Q: What does BEEF-vdW give for MgInI₂Cl in #123?
A: The unit cell volume (Z = 1) is 174.0 Å³ and the volume per atom is 34.79 Å³.

Task: estimate the rSCAN result for wurtzite InP in P63mc.
Answer: unit cell volume (Z = 2) 102.7 Å³

Task: estimate the r2SCAN+rVV10 result for Ag₂HgSiSe₂S₂ in #1.
Answer: volume of the conventional unit cell 185.9 Å³, number of formula units Z 1 and volume per atom 23.24 Å³

Q: What does r2SCAN give for KBaPb₄ in #216?
A: The cell volume V (24 atoms) is 849.8 Å³ and the volume per atom is 35.41 Å³.

Task: estimate the rVV10 result for B2 TlCl.
Answer: conventional cell volume (2 atoms) 56.74 Å³

Q: What does r2SCAN give for Hf₂ZrO₆ in #139?
A: The unit cell volume (Z = 2) is 193.5 Å³ and the volume per atom is 10.75 Å³.

Task: estimate the r2SCAN+rVV10 result for Ge3SiTe6 in P1.
Answer: volume of the unit cell (20 atoms) 677.0 Å³ and volume per atom 33.85 Å³

Task: estimate the PBEsol result for Sr2ZrTiO6 in Fm-3m.
Answer: unit-cell volume (40 atoms) 515.3 Å³

Q: What does HSE06 give for WCo₄Al₃ in #139?
A: The unit cell volume is 193.8 Å³ and the number of formula units Z is 2.

Task: estimate the r2SCAN result for LiPtBe₂ in #216.
Answer: cell volume V (Z = 4) 168.3 Å³

Task: estimate the r2SCAN result for InGaPAs in #160.
Answer: unit cell volume (hexagonal axes, 12 atoms) 291.1 Å³

Q: What does MACE-MPA-0 (machine-learned potential) give for CaAl2O4 in Cmcm?
A: The unit-cell volume is 274.5 Å³, the number of formula units Z is 4 and the volume per atom is 9.803 Å³.

Q: What does SevenNet-0+D3(BJ) (machine-learned potential) give for SrMgHfPbO₆ in #25?
A: The conventional cell volume is 148.2 Å³ and the number of formula units Z is 1.

Task: estimate the PET-OMat-S (machine-learned potential) result for HfZr₇C₅N₃ in #8.
Answer: unit cell volume 404.6 Å³ and number of atoms in the cell 32

Q: What does MACE-MPA-0 (machine-learned potential) give for W₂TiCuAl₈ in #149?
A: The unit cell volume is 180.9 Å³ and the number of formula units Z is 1.

Task: estimate the r2SCAN+rVV10 result for Cu₂Mo₂Te₅ in #147.
Answer: conventional cell volume 1721 Å³ and number of atoms in the cell 72